Calculated properties

LAK gives TaNi6Si (P4/mmm) (remark: doubtful: it includes the strain energy of another functional's geometry) a formation energy of -0.24 eV/atom.

r2SCAN predicts that MoW$_2$Ta$_3$ (P4/mmm) has a formation energy of -0.13 eV/atom.